Computed values

ordered Hf0.25Zr0.75O2 (P-4m2, no. 115) by CHGNet 0.3.0 (machine-learned potential) => unit-cell volume (12 atoms) 176.5 Å³
Ba2MnO6Ti (P4/mmm, no. 123) by PBE (remark: not the ground state) => unit-cell volume (Z = 1) 127.4 Å³
Li2MgRu (Fm-3m, no. 225) by r²SCAN => unit-cell volume 227.2 Å³, number of atoms in the cell 16
Co3Fe2Ni3 (P-4m2, no. 115) by LDA => unit-cell volume 81.58 Å³, number of formula units Z 1, volume per atom 10.20 Å³
C12GeSi11 (P-4m2, no. 115) by r²SCAN => unit-cell volume 250.8 Å³, number of formula units Z 1
FeNb5 (P4/mmm, no. 123) by PET-OMat-S (machine-learned potential) => unit-cell volume (6 atoms) 102.5 Å³
B26N27Rh (Cm, no. 8) by r2SCAN+rVV10 => unit-cell volume (108 atoms) 955.8 Å³
alpha-quartz SiO2 (P3221) by PBEsol => unit-cell volume (Z = 3) 115.7 Å³
BrClNbO (C2, no. 5) by r2SCAN+rVV10 => unit-cell volume (16 atoms) 342.4 Å³, volume per atom 21.40 Å³
CoNiSi (F-43m, no. 216) by MACE-MPA-0 (machine-learned potential) => unit-cell volume 156.8 Å³, number of atoms in the cell 12
Ce2Rb2Se6Ti (C2/m, no. 12) by r2SCAN+rVV10 => unit-cell volume 710.4 Å³, number of formula units Z 2
TaNbC (P3m1) by PBE => unit-cell volume 42.15 Å³, number of formula units Z 1, volume per atom 14.05 Å³